Simulation summary

CsNi(SCN)₃ in P2₁/c, No. 14 was studied in r2SCAN+rVV10, where its E_f equals -0.15 eV per atom.
CsK₂TlCl₄ in P2/m, No. 10 was studied in r2SCAN+rVV10 shifted to the HSE06 gap, where its refractive index at 589 nm nearly normal to the bc plane equals 1.72, its n (E ∥ b, λ = 589 nm) equals 1.72 and its index of refraction at 589 nm for light polarized 9° from the c-axis equals 1.73.
Ba₂PtCuZn₆ in R3̄m, No. 166 was studied in r2SCAN meta-GGA, where its dip position in the reflection spectrum equals 440 nm and its reflectance at the dip equals 43 %.
K₂BaPuF₈ in I4̄m2, No. 119 was studied in r2SCAN+U, where its spontaneous magnetization equals 0.22 T.
Li₂PdH₂ in I4/mmm, No. 139 was studied in r2SCAN meta-GGA, where its modulus of rigidity equals 33 GPa and its Young modulus equals 80 GPa.
antimony selenide (Sb₂Se₃) in R3̄c, No. 167 was studied in HSE06+SOC, where its intrinsic a-axis conductivity per unit relaxation time (σ_a/τ) at T = 300 K equals 0.011 ×10¹⁸ per Ω m s, its intrinsic a-axis conductivity per unit relaxation time (σ_a/τ) at T = 600 K equals 0.57 ×10¹⁸ per Ω m s, its intrinsic a-axis conductivity per unit relaxation time (σ_a/τ) at T = 900 K equals 2.6 ×10¹⁸ per Ω m s, its intrinsic σ/τ along c at 300 K equals 0.0060 ×10¹⁸ per Ω m s, its intrinsic σ/τ along c at 600 K equals 0.31 ×10¹⁸ per Ω m s and its intrinsic σ/τ along c at 900 K equals 1.5 ×10¹⁸ per Ω m s.
a (010)-oriented RbKSe₅ surface in Cm, No. 8 (thickness t = 8.4 Å) was studied in HISS, where its valence band maximum below the vacuum level equals 4.88 eV.
In5As4Sb in R3m (+0.75% uniaxial strain along [11-20]) was studied in GFN1-xTB (tight binding), where its mean atomic volume equals 29.4 Å³ per atom.